DFT results

crystal  symmetry  theory  remark  result
A15 Ti3Ir  Pm-3n  MS-PBEl  -  volume of the unit cell (8 atoms) 125.0 Å³; volume per atom 15.63 Å³
trigonal VTa4TiC6  P-3m1  DFT-r2SCAN  -  volume of the unit cell 127.4 Å³; number of atoms in the cell 12
monoclinic K2ReS4  P2_1/m  r2SCAN+rVV10  -  volume of the unit cell 376.7 Å³; number of atoms in the cell 14; volume per atom 26.91 Å³
monoclinic AgTcCl6  Pc  r2SCAN+rVV10  -  volume of the unit cell (Z = 2) 382.9 Å³
cubic AuSiAs  P2_13  DFT-PBE  -  volume of the unit cell (Z = 4) 228.4 Å³
tetragonal Sr2CrPd3As4  P-4m2  DFT-r2SCAN  -  volume of the unit cell 201.3 Å³; number of formula units Z 1; volume per atom 20.13 Å³
cubic MgVRuRh  F-43m  DFT-r2SCAN  -  volume of the unit cell (16 atoms) 220.3 Å³
hexagonal MgScCu  P-62m  vdW-DF3-opt1  -  volume of the unit cell (9 atoms) 162.3 Å³; volume per atom 18.04 Å³
monoclinic C8H24Cl2N2O  C2/c  r2SCAN+rVV10  -  volume of the unit cell 1236 Å³; number of formula units Z 4
orthorhombic ScNbMoGa  Cmm2  DFT-PBEsol  doubtful: it relaxed to a cell whose proportions differ from the given one's by over 8%  volume of the unit cell (8 atoms) 136.6 Å³; volume per atom 17.08 Å³
AuAsTe4  C2/m  DFT-r2SCAN  -  volume of the unit cell (Z = 2) 323.7 Å³
BaSrSeTe  R3m  PET-OMAD-S (machine-learned potential)  -  volume of the unit cell (hexagonal axes, 12 atoms) 426.2 Å³
Ga3AlO3  C2/m  DFT-r2SCAN  -  volume of the unit cell (Z = 20) 1730 Å³
monoclinic ordered Ba0.5Sr0.5TiO3  Cm  DFT-PBE  -  volume of the unit cell 258.3 Å³; number of atoms in the cell 20
monoclinic Fe3Co2Ni7  P2/m  MACE-MPA-0 (machine-learned potential)  -  volume of the unit cell 134.4 Å³; number of atoms in the cell 12; volume per atom 11.20 Å³
hexagonal Cu6AlBi  P-6m2  DFT-r2SCAN  -  volume of the unit cell (Z = 1) 111.6 Å³; volume per atom 13.94 Å³